Computed values

[HSE06+BSE] cubic AlMg4NbO8 in F-43m, No. 216: lowest direct exciton binding energy = 0.995 eV, refractive index at λ = 589 nm from the Bethe–Salpeter equation = 1.902
[DFT-r2SCAN] cubic Cu3LiS4Ti in P-43m, No. 215: splitting of the top two valence bands = 0.00 eV
[DFT-r2SCAN] InZrTaO6 in P-31c: ⟨q_Bader⟩(In) = 2.06 e, ⟨q_Bader⟩(Zr) = 2.66 e, ⟨q_Bader⟩(Ta) = 3.00 e, ⟨q_Bader⟩(O) = -1.29 e
[DFT-r2SCAN] hexagonal GaNiV in P-62m, No. 189: ρλ product along the least favorable axis = 22.4 ×10⁻¹⁶ Ω m²
[r2SCAN+D3(BJ)] monoclinic C18H10Cl2Sb2 in P2_1/c, No. 14: CBM effective mass = 1.79 m_0
[DFT-r2SCAN] orthorhombic CuSc3 in Immm, No. 71: orbital-resolved DOS at EF for Sc 3d (eV⁻¹ per Sc atom) = 0.99, orbital-resolved DOS at EF for Cu 3d (eV⁻¹ per Cu atom) = 0.14
[DFT-r2SCAN] tetragonal As2NiU in P4/nmm, No. 129: ⟨q_Bader⟩(U) = 1.60 e, ⟨q_Bader⟩(Ni) = -0.09 e, ⟨q_Bader⟩(As) = -0.76 e
[DFT-r2SCAN] Ca2GaSn2 in P4/mbm: gallium 4s occupation number per atom = 1.4, Ga 4s-band center vs. EF (occupied states) = -5.98 eV, gallium 4p occupation number per atom = 2.4, Ga 4p-band center vs. EF (occupied states) = -2.64 eV, tin 5s occupation number per atom = 1.5, Sn 5s-band center vs. EF (occupied states) = -7.35 eV
[DFT-r2SCAN] cubic CGaSc3 in Pm-3m, No. 221: mean force-constant self-term for Sc = 146 N/m, mean force-constant self-term for Ga = 64 N/m, mean force-constant self-term for C = 200 N/m
[DFT-r2SCAN] monoclinic Eu5O12Ru2 in C2/m, No. 12, 300 K: 50% quantile of the κL-weighted phonon frequency distribution = 57 cm-1, 90% quantile of the κL-weighted phonon frequency distribution = 182 cm-1
[DFT-r2SCAN] rhombohedral AgPdSc4Zn2 in R-3m, No. 166: free-carrier plasma frequency = 4.76 eV, rms band velocity at the Fermi level = 5.12 ×10⁵ m/s, ρλ = 11.4 ×10⁻¹⁶ Ω m², lowest plasma frequency ωp = 4.68 eV, highest plasma frequency ωp in any direction = 4.80 eV, product of bulk resistivity and mean free path (ρ0λ) along the optimal axis = 11.3 ×10⁻¹⁶ Ω m²
[r2SCAN+rVV10] triclinic C5H6AgN3O3 in P1, No. 1: electron effective mass at 17° from [01−1] = 2.2 m_0, me* (3° from [100]) = 2.4 m_0, electron effective mass at 14° from [1−1−1] = 11 m_0